Simulation summary

When a-SiO2/largely crystalline HfO2 with a mixed InO_x–NbO_x layer (50% In, 50% Nb) is calculated with r²SCAN (remark: a learned potential made the glass), the threshold voltage shift is -0.036 V, the additional thickness is 2.915 Å and the formation energy per cation from the crystalline oxide is 0.179 eV.
We ran r²SCAN on a-SiO2/largely crystalline HfO2 with a mixed LuO_x–SrO_x layer (50% Lu, 50% Sr) (remark: a learned potential made the glass) and found that its threshold voltage shift is -0.801 V, its additional thickness is 2.455 Å and its formation energy per cation from the crystalline oxide is -0.509 eV.